First-principles data

Formula  Space group  Functional  Result
YGaO₂S  P4mm, No. 99  DFT-PBEsol  volume of the unit cell 76.14 Å³; number of formula units Z 1; volume per atom 15.23 Å³
K₃P  P6₃/mmc, No. 194  HSE06+D3  unit cell volume 257.2 Å³; number of formula units Z 2
LaCo₂Ga₅  Immm, No. 71  DFT-PBEsol  cell volume 262.9 Å³; number of atoms in the cell 16; volume per atom 16.43 Å³
Ca3N2  C2/m  HSEsol  unit cell volume 500.8 Å³; number of atoms in the cell 30; volume per atom 16.69 Å³
Y₃O₄Br  Cmcm, No. 63  DFT-r2SCAN  unit cell volume 553.3 Å³; number of formula units Z 4; volume per atom 17.29 Å³
CaZn₂Si₂  I4/mmm, No. 139  DFT-r2SCAN  cell volume (Z = 2) 178.9 Å³
HfZrTi₂O₈  P422, No. 89  DFT-PBEsol  cell volume V 123.9 Å³; number of formula units Z 1
PuSi₃  P4/mmm, No. 123  DFT-PBEsol  volume of the unit cell 62.95 Å³; number of atoms in the cell 4
Li₂HfF₆  P3̄1m, No. 162  SevenNet-l3i5+D3(BJ) (machine-learned potential)  unit-cell volume 99.49 Å³; number of atoms in the cell 9
Zn₂Sb₂O₇  C2/c, No. 15  DFT-PBEsol  unit cell volume (44 atoms) 627.8 Å³
CaIrN  P42/mmc  DFT-PBEsol  cell volume (Z = 2) 93.00 Å³; volume per atom 15.50 Å³
AsAlNP  Pmm2, No. 25  optB88-vdW  unit cell volume 64.49 Å³; number of formula units Z 1
RbPbF₃  R3c, No. 161  r2SCAN+rVV10  unit cell volume (hexagonal axes) 596.7 Å³; number of formula units Z 6
LuNiAl  Pnma  DFT-r2SCAN  unit cell volume (Z = 4) 203.8 Å³
TlCuI2  I4/mcm  HSE06+D3  conventional cell volume 470.6 Å³; number of formula units Z 4
Gd₁₆VSi₇O₄₀  P1, No. 1  DFT-r2SCAN  conventional cell volume 835.2 Å³; number of formula units Z 1
W₃Mo₃Al₂  P4̄m2, No. 115  DFT-HSE06  cell volume 122.2 Å³; number of formula units Z 1
FeF₂  I4₁/amd, No. 141  r2SCAN+U  unit-cell volume 185.6 Å³; number of atoms in the cell 12
Bi₂O₂(TeO₃)  Aem2, No. 39  HSEsol  volume of the conventional unit cell (Z = 8) 1033 Å³; volume per atom 16.14 Å³
NaCl  -  LAK  conventional cell volume 175.9 Å³; number of atoms in the cell 8; volume per atom 21.98 Å³
BaSrTi2O6  P4/mmm  PET-MAD-S 1.6 (machine-learned potential)  unit cell volume (10 atoms) 123.3 Å³
hcp Tm  -  revPBE  volume of the conventional unit cell 62.66 Å³; number of atoms in the cell 2
Rh  Fm-3m  PET-OMAD-S (machine-learned potential)  unit cell volume (4 atoms) 53.91 Å³
IrS2  P-3m1  PBE+D3(BJ)  unit cell volume 50.28 Å³; number of atoms in the cell 3; volume per atom 16.76 Å³